## Br2 Cs1 F1 (P4/mmm), +2% biaxial strain in the (001) plane
AM05 results
average volume per atom: 35.0 Å³ per atom

## F6 Na1 Sb1 (Fm3̄m), +1.6% uniaxial strain along [110]
PBEsol results
theoretical Eg (direct): 4.962 eV

## Ca1 Ge2 Zn2 (I4/mmm)
r2SCAN results
bandwidth of hyperbolic dispersion: 0.00 eV
CIELAB chroma: 4
color coordinate L*: 78
a*: 2
colour coordinate b*: -4
minimum plasma energy over polarizations: 3.54 eV

## SbOCl (P21/c)
r2SCAN+rVV10 results
self-trapping energy EST of a hole: 0.46 eV
hole polaron level above the VBM: 1.31 eV

## B2 C2 Y1 (Pbam)
PBE results
calculated density: 4.23 g/cm³
signed distance to the hull of all other phases (positive above): 22 meV per atom
cohesive energy: 6.91 eV atom⁻¹
total DOS at the Fermi energy: 0.21 per eV per atom

## CsGeI3 (R3m), -0.5% biaxial strain in the (11-20) plane
MACE-MPA-0 (machine-learned potential) results
elastic strain energy: 0.149 meV per atom
average of the two in-plane principal stresses (tension taken as positive): -0.103 GPa

## Mn1 Si1 Ta1 (Pnma)
PBE results
calculated density: 10.46 g/cm³
signed distance to the hull of all other phases (positive above): -73 meV per atom
cohesive energy: 6.11 eV atom⁻¹
total DOS at the Fermi energy: 0.36 per eV per atom

## Al1 In2 N3 (Imm2)
PBEsol results
minimum optical phonon frequency ω_min at the Γ point (imaginary modes negative): 108.3 1/cm
lattice thermal conductivity at room temperature, averaged over x, y and z: 64.16 W/m-K
directionally averaged lattice thermal conductivity at room temperature without isotope scattering: 64.85 W/m-K

## F13 Na5 Zr2 (C2/m)
r2SCAN results
ε(0): 6.6

## CeCrOsO6 (P312)
r2SCAN+U results
calculated density: 7.17 g/cm³
signed distance to the hull of all other phases (positive above): 36 meV per atom

## perovskite KZnF₃ (Pm3̄m), at 6 GPa
PBE0@PBE results
theoretical energy gap: 7.42 eV

## Br9 Tl3 W2 (Cm)
r2SCAN+rVV10 results
calculated density: 6.84 g/cm³
signed distance to the hull of all other phases (positive above): 31 meV per atom
cohesive energy: 3.37 eV atom⁻¹

## Hf1 O4 Rb2 Sr1 (P2/c), compare: mixture
PBEsol results
V_PBEsol: 16.77 Å³ per atom
E_f (PBEsol): -2.575 eV atom⁻¹

## Br1 Cl5 Sn3 (Amm2)
r2SCAN+rVV10 results
average volume per atom: 26.3 Å³ per atom

## ordered LuCuSe₀.₅S₁.₅ (P3m1)
HSE06 results
theoretical energy gap: 2.23 eV

## Li5 Nb5 O24 W3 (P1)
r2SCAN results
ion-clamped dielectric constant: 5.08
minimum optical phonon frequency at q = 0: 75 1/cm
highest zone-centre phonon wavenumber with the longitudinal-optical (LO) correction: 969 1/cm
mean wavenumber of the polar vibrational modes: 171 1/cm

## WOCl2 (C2/m)
r2SCAN+rVV10 results
minimum plasma energy over polarizations: 0.46 eV
fraction of incident solar radiation absorbed by a flat surface: 59 %
localized surface plasmon resonance quality factor −ε1/ε2 at 633 nm: 0.23
optical reflectivity at a wavelength of 633 nm: 41 %

## Ru1 Si1 Zr1 (Pnma)
r2SCAN results
net spin moment: 0.00 μB/atom

## Ag2 Mg1 S4 Si1 (I4̄), +4.5% biaxial strain in the (001) plane
PBEsol results
cell length a: 5.858 Å
length of lattice vector c: 10.00 Å
calculated density: 3.835 g/cm³
mean nearest-neighbor separation: 2.289 Å
shortest Mg nearest-neighbour distance: 2.451 Å
longest center-to-vertex distance in the Mg coordination polyhedron: 2.451 Å

## Cs2TiO3 (Cmcm)
HSE06 results
theoretical energy gap: 5.11 eV

## As1 Ir1 Lu1 (P6̄2m)
r2SCAN results
formation energy from the elements: -1.05 eV atom⁻¹

## MnAsO₄·H₂O (C2/c)
PBEsol results
maximum local magnetic moment: 3.10 Bohr magnetons
magnetic polarization J: 0.00 T
E(lowest non-FM order) − E(FM): -24 meV per magnetic atom

## Pt1 Rh1 (P4/mmm)
PBE results
average volume per atom: 14.9 Å³ per atom

## La1 Sb3 Th2 (P3̄m1)
PBEsol results
logarithmically averaged phonon energy ħω_log: 10.7 meV
electron–phonon coupling constant times mean square phonon energy: 39 meV²